Calculated properties

r2SCAN gives Mg3NiAg2In3 (space group P-62m, #189) an ω_p of 5.48 eV, a r.m.s. Fermi speed of 8.06 ×10⁵ m/s, a ρλ of 14.3 ×10⁻¹⁶ Ω m², an ω_p,min of 5.22 eV, a maximum plasma frequency of 5.61 eV and a product of resistivity and electron mean free path along the most favourable axis of 14.1 ×10⁻¹⁶ Ω m².
r2SCAN predicts that Ni3RuGa4 (space group P4/mmm, #123) has an ω_p of 5.33 eV, a r.m.s. Fermi speed of 6.12 ×10⁵ m/s, a ρλ of 11.2 ×10⁻¹⁶ Ω m², an ω_p,min of 3.44 eV, a maximum plasma frequency of 6.05 eV and a product of resistivity and electron mean free path along the most favourable axis of 8.53 ×10⁻¹⁶ Ω m².
r2SCAN gives Ta2CoAu (space group P4mm) an ω_p of 2.97 eV, a r.m.s. Fermi speed of 3.81 ×10⁵ m/s, a ρλ of 22.0 ×10⁻¹⁶ Ω m², an ω_p,min of 1.71 eV, a maximum plasma frequency of 3.43 eV and a product of resistivity and electron mean free path along the most favourable axis of 16.8 ×10⁻¹⁶ Ω m².
r2SCAN gives La5Ir3In2 (space group I213) an ω_p of 1.69 eV, a r.m.s. Fermi speed of 1.57 ×10⁵ m/s and a ρλ of 29.7 ×10⁻¹⁶ Ω m².
r2SCAN gives SrPdCuSb2 (space group I-4m2, #119) an ω_p of 4.24 eV, a r.m.s. Fermi speed of 7.96 ×10⁵ m/s, a ρλ of 22.2 ×10⁻¹⁶ Ω m², an ω_p,min of 4.07 eV, a maximum plasma frequency of 4.32 eV and a product of resistivity and electron mean free path along the most favourable axis of 21.7 ×10⁻¹⁶ Ω m².
r2SCAN gives Ba3Pt2InO9 (space group P63/mmc) an ω_p of 0.86 eV, a r.m.s. Fermi speed of 0.85 ×10⁵ m/s, a ρλ of 62.4 ×10⁻¹⁶ Ω m², an ω_p,min of 0.64 eV, a maximum plasma frequency of 1.17 eV and a product of resistivity and electron mean free path along the most favourable axis of 37.8 ×10⁻¹⁶ Ω m².
r2SCAN predicts that Ca3Ag8 (space group Im-3m, #229) has an ω_p of 3.74 eV, a r.m.s. Fermi speed of 5.60 ×10⁵ m/s and a ρλ of 20.9 ×10⁻¹⁶ Ω m².
r2SCAN predicts that BaPt5 (space group P6/mmm, #191) has an ω_p of 4.28 eV, a r.m.s. Fermi speed of 5.14 ×10⁵ m/s, a ρλ of 14.8 ×10⁻¹⁶ Ω m², an ω_p,min of 4.01 eV, a maximum plasma frequency of 4.78 eV and a product of resistivity and electron mean free path along the most favourable axis of 11.6 ×10⁻¹⁶ Ω m².
r2SCAN predicts that Ca3Zn6Ga5 (space group Pmmn, #59) has an ω_p of 4.18 eV, a r.m.s. Fermi speed of 6.80 ×10⁵ m/s, a ρλ of 20.0 ×10⁻¹⁶ Ω m², an ω_p,min of 3.64 eV, a maximum plasma frequency of 4.89 eV and a product of resistivity and electron mean free path along the most favourable axis of 14.4 ×10⁻¹⁶ Ω m².
r2SCAN gives Sc3HfGeSi7 (space group Pmm2, #25) an ω_p of 4.49 eV, a r.m.s. Fermi speed of 6.68 ×10⁵ m/s, a ρλ of 17.4 ×10⁻¹⁶ Ω m², an ω_p,min of 2.48 eV, a maximum plasma frequency of 5.35 eV and a product of resistivity and electron mean free path along the most favourable axis of 12.4 ×10⁻¹⁶ Ω m².
r2SCAN gives YMgRh2 (space group Fm-3m, #225) an ω_p of 5.34 eV, a r.m.s. Fermi speed of 6.52 ×10⁵ m/s and a ρλ of 12.0 ×10⁻¹⁶ Ω m².
r2SCAN predicts that La3IrPd2Sn3 (space group P-62m, #189) has an ω_p of 2.61 eV, a r.m.s. Fermi speed of 4.30 ×10⁵ m/s, a ρλ of 32.6 ×10⁻¹⁶ Ω m², an ω_p,min of 2.32 eV, a maximum plasma frequency of 3.12 eV and a product of resistivity and electron mean free path along the most favourable axis of 23.0 ×10⁻¹⁶ Ω m².
r2SCAN gives RhZn13 (space group C2/m, #12) an ω_p of 5.51 eV, a r.m.s. Fermi speed of 9.08 ×10⁵ m/s, a ρλ of 16.4 ×10⁻¹⁶ Ω m², an ω_p,min of 5.45 eV, a maximum plasma frequency of 5.57 eV and a product of resistivity and electron mean free path along the most favourable axis of 14.6 ×10⁻¹⁶ Ω m².
r2SCAN gives Sr2FeGeN (space group P21/m) an ω_p of 2.33 eV, a r.m.s. Fermi speed of 5.33 ×10⁵ m/s, a ρλ of 52.6 ×10⁻¹⁶ Ω m², an ω_p,min of 0.17 eV, a maximum plasma frequency of 4.02 eV and a product of resistivity and electron mean free path along the most favourable axis of 17.9 ×10⁻¹⁶ Ω m².
r2SCAN predicts that FeCoSi (space group P-62m, #189) has an ω_p of 2.43 eV, a r.m.s. Fermi speed of 2.67 ×10⁵ m/s, a ρλ of 30.6 ×10⁻¹⁶ Ω m², an ω_p,min of 2.41 eV, a maximum plasma frequency of 2.44 eV and a product of resistivity and electron mean free path along the most favourable axis of 23.4 ×10⁻¹⁶ Ω m².
r2SCAN gives RuRh5Pt2 (space group I4/mmm, #139) an ω_p of 6.88 eV, a r.m.s. Fermi speed of 4.77 ×10⁵ m/s, a ρλ of 5.34 ×10⁻¹⁶ Ω m², an ω_p,min of 6.05 eV, a maximum plasma frequency of 7.26 eV and a product of resistivity and electron mean free path along the most favourable axis of 4.81 ×10⁻¹⁶ Ω m².